Simulation summary

Crystal  Space group  Functional  Result  experimental value
V₈N  P4₂/mnm  r2SCAN+DMFT at 600 K with a fixed double counting  relative DMFT spectral weight of the magnetic ions at the poorer gap edge (taken as 0 for no gap or a gap set by a wide band) 0.00 %; electronic heat capacity coefficient by DMFT 25.11 mJ/(mol K²)  -
Ti₃ZnC  Pm3̄m  r2SCAN  convex hull distance ΔE_hull 7 meV per atom; energy of cohesion 5.19 eV atom⁻¹; density of states at the Fermi level 0.59 per eV per atom; bare Sommerfeld coefficient 7.00 mJ/(mol K²); volumetric mass density 5.14 g/cc  -
Y₃RuGa  Fmmm  r2SCAN  convex hull distance ΔE_hull 46 meV per atom; energy of cohesion 4.76 eV atom⁻¹; density of states at the Fermi level 0.49 per eV per atom; bare Sommerfeld coefficient 5.75 mJ/(mol K²); volumetric mass density 6.10 g/cc  -
CdS  Cmc2₁  PBEsol  average linear thermal expansion coefficient at 300 K 3.158 ppm/K; mode-averaged Grüneisen parameter at T = 300 K 0.375; Cp at 300 K 46.36 J/(mol K); entropy at 298.15 K 73.06 J/(mol K)  CdS (P63mc): Grüneisen parameter = 0.61 (298 K), heat capacity = 47.3 J/(mol K) (298 K), standard entropy = 17 cal/(mol K) (298.16 K); CdS (hexagonal, P63mc): linear thermal expansion coefficient = 4 10⁻⁶/K (300 K)
ZrGa6Al  Cmmm  r2SCAN  convex hull distance ΔE_hull 146 meV per atom; energy of cohesion 3.42 eV atom⁻¹; density of states at the Fermi level 0.34 per eV per atom; bare Sommerfeld coefficient 6.40 mJ/(mol K²); volumetric mass density 6.33 g/cc  -
Lu₆Ge₄O₁₇  P2/c  r2SCAN  vibrational entropy S_vib at T = 50 K 46 J/(mol K); vibrational entropy S_vib at T = 100 K 159 J/(mol K); vibrational entropy S_vib at T = 200 K 381 J/(mol K); vibrational entropy S_vib at T = 298 K 567 J/(mol K); vibrational entropy S_vib at T = 600 K 967 J/(mol K); vibrational entropy S_vib at T = 1000 K 1291 J/(mol K)  -
ScZn₄Al  C2/m  r2SCAN  convex hull distance ΔE_hull 45 meV per atom; energy of cohesion 2.51 eV atom⁻¹; density of states at the Fermi level 0.29 per eV per atom; bare Sommerfeld coefficient 4.08 mJ/(mol K²); volumetric mass density 5.83 g/cc  -
SrPt₅  P6/mmm  r2SCAN  constant-volume heat capacity at 50 K 69.0 J/(mol K); constant-volume heat capacity at 100 K 117.0 J/(mol K); constant-volume heat capacity at 200 K 139.8 J/(mol K); constant-volume heat capacity at 298 K 145.2 J/(mol K); constant-volume heat capacity at 600 K 148.8 J/(mol K); constant-volume heat capacity at 1000 K 149.4 J/(mol K)  -